First-principles data

alpha-quartz silica
functional: SevenNet-0 (machine-learned potential)
unit cell volume: 120.4 Å³
number of formula units Z: 3

Mn$_{32}$Co$_{31}$ in Im$\bar{3}$m
functional: r2SCAN
unit cell volume (126 atoms): 1460 Å³

Au$_{4}$C$_{2}$N$_{3}$F$_{3}$ in P$\bar{6}$2m
functional: PBE+D3(BJ)
unit cell volume (12 atoms): 189.2 Å³
volume per atom: 15.77 Å³

Ag$_{3}$RhPt$_{5}$ in Fmm2
functional: PET-OMAD-S (machine-learned potential)
unit cell volume (36 atoms): 550.2 Å³
volume per atom: 15.28 Å³

Ga2PSb in I-42d
functional: LDA
unit cell volume (16 atoms): 371.0 Å³

GeSi3 in P3m1
functional: GFN1-xTB (tight binding)
unit cell volume: 90.22 Å³
number of formula units Z: 1

La$_{31}$Zr in Pm$\bar{3}$m
functional: r2SCAN
unit cell volume (Z = 1): 1164 Å³

Rb4Al5In in Imm2
functional: HSE06
unit cell volume (20 atoms): 669.0 Å³

cubic Co$_{2}$NbSn
functional: r2SCAN
unit cell volume: 233.8 Å³
number of atoms in the cell: 16

Cs$_{2}$K$_{2}$Mg$_{3}$F$_{10}$ in I4/mmm
functional: r²SCAN+rVV10
unit cell volume: 497.4 Å³
number of atoms in the cell: 34
volume per atom: 14.63 Å³

ZnNi2O4 in Imma
functional: MACE-MPA-0 (machine-learned potential)
remark: doubtful
unit cell volume: 286.4 Å³
number of formula units Z: 4

NdLuSc$_{2}$O$_{6}$ in P2$_{1}$/m
functional: r2SCAN
unit cell volume: 249.2 Å³
number of formula units Z: 2
volume per atom: 12.46 Å³

Rb$_{2}$Pb$_{2}$Sn$_{2}$O$_{7}$ in P$\bar{3}$
functional: MACE-MPA-0 (machine-learned potential)
unit cell volume (13 atoms): 297.5 Å³

LaZn$_{3}$Si in I4mm
functional: WC
unit cell volume (10 atoms): 180.1 Å³

Sb$_{2}$O$_{3}$(TeO$_{3}$) in P2$_{1}$
functional: r2SCAN
unit cell volume: 293.6 Å³
number of formula units Z: 2

La$_{2}$Y$_{2}$Sn$_{2}$O in I4/mmm
functional: SevenNet-0 (machine-learned potential)
unit cell volume (14 atoms): 383.9 Å³
volume per atom: 27.42 Å³

SiHBr in P2$_{1}$/m
functional: r²SCAN+D4
unit cell volume (6 atoms): 146.4 Å³

barium tellurite in P4$_{1}$
functional: r2SCAN
unit cell volume (20 atoms): 376.6 Å³

TaCr$_{2}$N in Cmmm
functional: AM05
unit cell volume: 91.03 Å³
number of atoms in the cell: 8

FeGa2S5 in Pmn21
functional: r²SCAN+rVV10
unit cell volume (Z = 10): 1465 Å³

beta-gallium selenide in P6$_{3}$/mmc
functional: rVV10
unit cell volume (Z = 4): 204.1 Å³
volume per atom: 25.51 Å³

wurtzite GaAs in P63mc
functional: r2SCAN
unit cell volume (4 atoms): 91.57 Å³
volume per atom: 22.89 Å³

Ti3SnN in Pm-3m
functional: r2SCAN
unit cell volume (5 atoms): 74.40 Å³
volume per atom: 14.88 Å³

BaMn$_{2}$Al$_{2}$ in I4/mmm
functional: PBEsol
unit cell volume (Z = 2): 214.9 Å³
volume per atom: 21.49 Å³